monoclinic Cu5 Si1 in Cm, monoclinic; DFT-r2SCAN; conventional cell volume 139.1 Å³; number of atoms in the cell 12
cubic Ni4 Pd1 W1 in F-43m, cubic; mBEEF; conventional cell volume 277.2 Å³; number of formula units Z 4